[DFT (r2SCAN)] MnFe4Ga in P-1: conventional cell volume (12 atoms) = 150.1 Å³